ZnIn2CrO6 (P1) was studied in r²SCAN+U, where its E_form equals -1.86 eV/atom.
Within DFT-r2SCAN, C2 Dy1 K1 O6 (No. 15) is found to have a conduction-band effective mass of 1.30 mₑ.
Cs1 Ga1 H1 P1 (No. 156) was studied in DFT-HSE06, where its computed VBM–CBM gap equals 2.33 eV.
Within DFT-r2SCAN, neptunium hexaboride (No. 221) is found to have a N_6d(E_F) of Np in states/(eV·Np atom) of 0.21, a N_5f(E_F) of Np in states/(eV·Np atom) of 1.20 and a N_2p(E_F) of B in states/(eV·B atom) of 0.049.
Within r²SCAN+rVV10, C7H7Cl2N (No. 14) is found to have a C 2p PDOS per atom integrated over occupied states of 2.8, a centroid of the occupied C 2p PDOS (E_VBM = 0) of -4.58 eV, a H 1s PDOS per atom integrated over occupied states of 0.7, a centroid of the occupied H 1s PDOS (E_VBM = 0) of -5.44 eV, a N 2p PDOS per atom integrated over occupied states of 3.6 and a centroid of the occupied N 2p PDOS (E_VBM = 0) of -2.90 eV.
hcp copper was studied in DFT-r2SCAN, where its Cu 3d PDOS per atom integrated over occupied states equals 9.8 and its occupied Cu 3d band centre relative to E_F equals -2.99 eV.
Ag2 Ba1 S2 Se2 Si1 (No. 5) was studied in r²SCAN with spin–orbit coupling, where its intrinsic S(600 K) along the σ_max axis equals -272 μV/K, its intrinsic S(900 K) along the σ_max axis equals -167 μV/K, its intrinsic Seebeck coefficient along the second most conductive axis at 600 K equals -201 μV/K, its intrinsic Seebeck coefficient along the second most conductive axis at 900 K equals -124 μV/K, its intrinsic Seebeck coefficient along the least conductive principal axis at 600 K equals -182 μV/K and its intrinsic Seebeck coefficient along the least conductive principal axis at 900 K equals -123 μV/K.
Within r²SCAN+rVV10, K4BeBi2 (R-3m) is found to have a valence-band separation E_v1 − E_v2 of 0.00 eV.
Within DFT-r2SCAN, BaSbAsO6 (P312) is found to have a vibrational frequency with the highest IR intensity of 513 cm^-1, an IR intensity of the most intense mode of 2150 km/mol, a sum of IR intensities of 5647 km/mol and a maximum polar LO phonon wavenumber of 721 cm^-1.
Within DFT-r2SCAN, La2 Pt1 Si1 (No. 11) is found to have a 400–700 nm absorption cross section per volume of a sphere in water in the small-particle limit of 18 μm²/μm³ and a 700–1350 nm absorption cross section per volume of a sphere in water in the small-particle limit of 6.5 μm²/μm³.
Y2MgIn9 (P4/mmm) was studied in DFT-r2SCAN, where its L* equals 91, its colour parameter a* equals -1, its CIE b* equals 3 and its chroma C* equals 3.
Within r²SCAN with HSE06 band edges, Nb on the Sn site in tetragonal rutile tin(IV) oxide (remark: further charges may be stable) is found to have a photoluminescence linewidth at 300 K for recombination of a valence-band hole with the defect in charge state 0 of 0.58 eV.
Within a learned potential, on a structure that the potential relaxed and DFT didn't, LiCa2LaSeS3 (Pnma) is found to have a MLIP-relaxed volume (no DFT relaxation) of 23.53 A^3/atom, a MLIP formation energy (MLIP-relaxed structure, no DFT relaxation) of -2.233 eV/atom and an energy relative to competing phases from a machine-learning potential, on a geometry optimized with the potential but not with DFT of 47 meV/atom.
Co2 Ir1 Zr3 (No. 65) was studied in DFT-r2SCAN, where its modulus of elasticity in shear equals 64.5 GPa, its Young's modulus E equals 170 GPa, its Poisson ratio equals 0.32, its mass per unit volume equals 9.47 g/cc, its K equals 157 GPa and its universal elastic anisotropy (A_U) equals 0.12.
Within r²SCAN+rVV10, Fe(110) on TiN(110) (rock salt structure) is found to have a work of separation of 3.73 J/m², a metal–substrate work of adhesion W_a (not exceeding 2σ_metal) of 3.73 J/m², a Young's contact angle of 71.7 deg and an equilibrium interfacial distance d_0 of 1.96 Å.
Within r²SCAN+rVV10, BaSeF (C2/m) is found to have a Δa/a_0 in percent at a ΔV/V_0 of 1% of 0.24, a percent change in lattice parameter b per 1% change in volume of 0.24 and a percent change in lattice parameter c per 1% change in volume of 0.50.
Na2PtO2(001) with a TiPtSn(110) overlayer, fit 2 was studied in r²SCAN+rVV10, where its work of separation equals 1.07 J/m², its shortest nearest-neighbor distance across the interface equals 1.91 Å and its dipole potential step across the interface equals 2.21 eV.
η-MgZn2 (No. 194) was studied in DFT-r2SCAN, where its λ_ep equals 0.31, its share of the total EPC constant due to the three lowest-frequency phonon branches equals 18 %, its superconducting critical temperature T_c equals 0.00 K, its T_c (anisotropic) equals 0.00 K, its electronic heat capacity coefficient renormalised by electron-phonon coupling equals 2.1 mJ/(K² mol of formula units) and its total DOS at the Fermi level (both spins) equals 0.23 per eV per atom.
Within r²SCAN with spin–orbit coupling, C16H12FNO5S (P-1) is found to have a valence-band spin splitting of 0.00 meV, an α (VB spin splitting) of 0.00 eV Å, a conduction-electron spin splitting of 0.00 meV and a coefficient α of the linear-in-k spin splitting in the conduction band of 0.00 eV Å.
Ca1 Ni1 O4 Pt1 (No. 74) was studied in r²SCAN+U, where its spacing between the uppermost valence band and the next one of like spin equals 0.27 eV.
nickel orthotitanate (No. 227) was studied in r²SCAN+U, where its frequency of the highest phonon mode equals 794 cm^-1, its highest zone-center longitudinal optical phonon frequency equals 779 cm^-1, its ⟨ω_ph⟩ equals 369 cm^-1, its Debye temperature from the first moment of the phonon density of states equals 707 K, its width of the largest phonon bandgap equals 121 cm^-1 and its energy of zero-point lattice vibrations equals 68.6 meV/atom.
Cl6 Hg2 K1 Tl1 (No. 15) was studied in r²SCAN+rVV10, where its hull distance equals 42 meV/atom, its E_coh equals 2.46 eV/atom, its mass per unit volume equals 5.02 g/cc and its ΔH_f (incl. SOC) equals -1.177 eV/atom.
Pt3 Ta1 (No. 11) was studied in r²SCANh, where its E_form equals -0.83 eV/atom.
Within DFT-r2SCAN, Sc4BSe3 (Cmmm) is found to have a plasma frequency ω_p of 3.33 eV, a root-mean-square Fermi velocity of 5.41 ×10⁵ m/s, a ρλ of 24.6 ×10⁻¹⁶ Ω m², a min. plasma freq. of 2.97 eV, a plasma frequency along the direction where it is highest of 3.61 eV and a resistivity–mean free path product along the best axis of 22.5 ×10⁻¹⁶ Ω m².